formula & space group & method & result \\
\hline
nickel monoaluminide (NiAl) & P-3m1 & rev-vdW-DF2 & volume of the conventional unit cell (Z = 2) 51.47 Å³; volume per atom 12.87 Å³ \\
L12 AlFe$_3$ & - & r²SCAN & volume of the conventional unit cell 48.24 Å³; number of formula units Z 1; volume per atom 12.06 Å³ \\
CuCrHfSe$_4$ & P2/m & PBEsol & volume of the conventional unit cell (Z = 2) 272.7 Å³; volume per atom 19.48 Å³ \\
Cd$_2$SiS$_4$ & I-42m & r2SCAN+D3(BJ)-ATM & volume of the conventional unit cell (Z = 2) 340.3 Å³ \\
LiMn3S6 & C2/m & r²SCAN & volume of the conventional unit cell 376.4 Å³; number of formula units Z 2 \\
FrIF$_2$ & R-3m & r²SCAN & volume of the conventional unit cell (hexagonal axes, Z = 3) 418.0 Å³ \\
MgAu$_2$ZnGa & P3m1 & PET-MAD-S 1.6 (machine-learned potential) & volume of the conventional unit cell (5 atoms) 91.26 Å³; volume per atom 18.25 Å³ \\
Pt$_5$NiGe$_3$Si & Amm2 & MACE-MPA-0 (machine-learned potential) & volume of the conventional unit cell 313.3 Å³; number of atoms in the cell 20 \\
MoRu & P4/mmm & PBEsol & volume of the conventional unit cell 28.69 Å³; number of formula units Z 1 \\
monoclinic Sc3NaO5 & No. 12 & r2SCAN+rVV10 & volume of the conventional unit cell (Z = 4) 456.8 Å³ \\
Cs$_4$BeP$_2$ & R-3m & PET-OMAD-S (machine-learned potential) & volume of the conventional unit cell (hexagonal axes) 809.4 Å³; number of atoms in the cell 21 \\
NbSnAs & P4/nmm & PET-OMat-S (machine-learned potential) & volume of the conventional unit cell (6 atoms) 122.1 Å³; volume per atom 20.35 Å³ \\
B$_5$PAs$_3$Sb & R3m & PBEsol & volume of the conventional unit cell (hexagonal axes) 419.4 Å³; number of formula units Z 3 \\
SrCaCrF$_7$ & Pnma & r2SCAN+U & volume of the conventional unit cell (40 atoms) 570.4 Å³ \\
ScCoPtAl & F-43m & r²SCAN & volume of the conventional unit cell (16 atoms) 238.2 Å³; volume per atom 14.89 Å³ \\
RbAu & Fm-3m & CHGNet 0.3.0 (machine-learned potential) & volume of the conventional unit cell 357.4 Å³; number of formula units Z 4; volume per atom 44.68 Å³ \\
Ge2Te3 & P1 & r2SCAN+rVV10 & volume of the conventional unit cell 713.0 Å³; number of formula units Z 4; volume per atom 35.65 Å³ \\
ThN2 & I4/mmm & r²SCAN & volume of the conventional unit cell (6 atoms) 79.20 Å³; volume per atom 13.20 Å³ \\
Li3SbO4 & I4/mmm & SevenNet-0 (machine-learned potential) & volume of the conventional unit cell 154.1 Å³; number of formula units Z 2 \\
B5PSe2S2 & P3m1 & r2SCAN+rVV10 & volume of the conventional unit cell 143.2 Å³; number of formula units Z 1 \\
MgCdZn2Te4 & Cm & PBEsol & volume of the conventional unit cell 492.1 Å³; number of atoms in the cell 16 \\
zinc-blende aluminum arsenide & F-43m & GFN1-xTB (tight binding) & volume of the conventional unit cell (8 atoms) 173.6 Å³ \\
Au$_5$Al & P4/mmm & LDA & volume of the conventional unit cell (6 atoms) 97.92 Å³ \\
orthorhombic thulium orthochromite & - & r2SCAN+U & volume of the conventional unit cell (Z = 4) 212.6 Å³; volume per atom 10.63 Å³ \\